Calculated properties

Within r2SCAN, BaSrSi in P42/mmc is found to have a unit cell volume of 240.3 Å³ and a number of atoms in the cell of 6.